Within GGA-PBEsol, Pt is found to have a volume of the unit cell of 60.08 Å³ and a number of atoms in the cell of 4.
Ga$_{2}$Th$_{2}$NaGe$_{2}$N$_{2}$ [No. 164] was studied in r2SCAN+rVV10, where its unit cell volume (Z = 2) equals 377.1 Å³.
Within GGA-PBEsol, MgCa$_{4}$SrS$_{6}$ [No. 12] is found to have a unit cell volume (24 atoms) of 535.2 Å³ and a volume per atom of 22.30 Å³.
In$_{4}$Sb$_{3}$As [No. 156] was studied in r²SCAN, where its volume of the conventional unit cell equals 268.2 Å³ and its number of formula units Z equals 1.
Within MS-B86bl, ZrTiB4 [Immm] is found to have a conventional cell volume of 114.2 Å³ and a number of formula units Z of 2.
Mn$_{2}$ThSi$_{2}$ [No. 139] was studied in r²SCAN, where its volume of the unit cell equals 176.7 Å³ and its number of formula units Z equals 2.
Within r²SCAN, Heusler LiNi2Ge [Fm-3m] is found to have a conventional cell volume of 178.3 Å³, a number of formula units Z of 4 and a volume per atom of 11.15 Å³.
Within GGA-PBEsol, GaAl$_{2}$Co$_{4}$Mn [No. 47] is found to have a unit cell volume (8 atoms) of 90.11 Å³.
Within r²SCAN, wurtzite Si$_{0.5}$Ge$_{0.5}$ is found to have a conventional cell volume (4 atoms) of 85.77 Å³.
Within r2SCAN+SOC, TaN [No. 189] is found to have a unit cell volume (Z = 3) of 68.07 Å³ and a volume per atom of 11.35 Å³.
Au$_{2}$Ti$_{3}$B$_{4}$ [No. 164] was studied in r²SCAN, where its unit-cell volume equals 103.7 Å³ and its number of atoms in the cell equals 9.
HfGe [No. 194] was studied in SevenNet-0 (machine-learned potential) (remark: doubtful: it relaxed to a cell whose proportions differ from the given one's by over 8%), where its conventional cell volume equals 80.67 Å³, its number of atoms in the cell equals 4 and its volume per atom equals 20.17 Å³.
RhCuRb$_{2}$F$_{6}$ [No. 225] was studied in r²SCAN, where its conventional cell volume (40 atoms) equals 573.6 Å³.
AuBa$_{2}$ [No. 227] was studied in r²SCAN, where its unit-cell volume equals 2428 Å³ and its number of formula units Z equals 16.
CsCl-type CsBr [Pm-3m] was studied in WC, where its cell volume V equals 75.24 Å³ and its number of formula units Z equals 1.
Within LDA, SnMgPAs [No. 9] is found to have a cell volume V (16 atoms) of 410.3 Å³.
Within LDA, RbCs$_{3}$OCl$_{2}$ [No. 71] is found to have a unit cell volume of 484.5 Å³ and a number of formula units Z of 2.
Within r2SCAN+rVV10, AlSiTe$_{3}$ [No. 162] is found to have a volume of the unit cell of 291.6 Å³, a number of formula units Z of 2 and a volume per atom of 29.16 Å³.
Within r²SCAN, NpBi$_{6}$O$_{12}$ [No. 148] is found to have a volume of the unit cell (hexagonal axes) of 927.4 Å³, a number of formula units Z of 3 and a volume per atom of 16.27 Å³.
Within HSE06+D3, SnI$_{4}$ [No. 205] is found to have a conventional cell volume of 1698 Å³, a number of formula units Z of 8 and a volume per atom of 42.44 Å³.
CsAgCdF6 [Imma] was studied in r²SCAN, where its cell volume (36 atoms) equals 634.3 Å³.
BiSbTeSe$_{2}$ [No. 160] was studied in rev-vdW-DF2, where its cell volume V (hexagonal axes) equals 449.1 Å³ and its number of formula units Z equals 3.
Ni$_{21}$Ti$_{2}$B$_{6}$ [No. 225] was studied in r²SCAN, where its cell volume V (116 atoms) equals 1121 Å³.
Within HSEsol, SnIn$_{3}$TeBr$_{3}$ [No. 25] is found to have a volume of the unit cell (8 atoms) of 244.0 Å³.